DFT results

crystal & symmetry & case & method & remark & electron effective mass [electron masses] & experiment \\
\hline
Be2Zn3CdSe2Te4 & C2 & - & PBEsol & - & 0.13 & - \\
ordered Rb0.5Na0.5AlBr4 & No. 148 & - & r2SCAN+rVV10 & - & 0.37 & - \\
MgGa2Te2Se2 & No. 5 & - & r2SCAN+rVV10 & - & 0.31 & - \\
CdSn2S3 & Imm2 & - & r2SCAN+rVV10 & - & 0.28 & - \\
In4BP3Sb2 & No. 8 & - & HSE06 & - & 0.26 & - \\
KCrGeSe3 & No. 11 & - & r2SCAN+rVV10 & - & 0.79 & - \\
TaIrSn & No. 216 & - & r2SCAN & - & 0.32 & - \\
MgGeAs2 & No. 122 & -1.2% biaxial strain in the (100) plane & LDA & - & 0.06 & - \\
LiCd2GaO4 & No. 82 & - & r2SCAN & - & 0.29 & - \\
elpasolite Rb2NaScF6 & - & - & r2SCAN & - & 19.00 & - \\
C20H20Cl2MnN4O2 & No. 2 & - & r2SCAN+rVV10 & - & 12.00 & - \\
Cu2Zn3(AsO4)4 & No. 1 & - & r2SCAN & - & 7.10 & - \\
Cs2NbCl2F4 & No. 12 & - & r2SCAN+rVV10 & - & 15.00 & - \\
BaAu2P4 & No. 70 & - & r2SCAN & - & 0.41 & - \\
Cs8Ga11Cl & No. 167 & - & r2SCAN & - & 1.10 & - \\
K7O2ICl2 & No. 139 & - & r2SCAN+rVV10 & - & 0.55 & - \\
beta-SiC & - & - & WC+SOC & - & 0.29 & electron mass 0.31 m_e (zincblende) \\
C4H9NS3 & No. 19 & - & r2SCAN+D4 & - & 1.72 & - \\
C16H10N4O5 & No. 15 & - & r2SCAN+rVV10 & - & 3.70 & - \\
anti-bixbyite Mg3P2 & - & - & r2SCAN & - & 0.34 & - \\
ordered Cd0.5Zn0.5Te & No. 8 & - & r2SCAN+rVV10 & - & 0.11 & - \\
ordered Mg0.25Cd0.75S0.25Te0.75 & No. 160 & - & LDA & - & 0.10 & - \\
BaGe7As6P6 & No. 2 & - & r2SCAN & doubtful & 0.55 & - \\
LiCdScBr6 & No. 163 & - & r2SCAN+rVV10 & - & 4.70 & - \\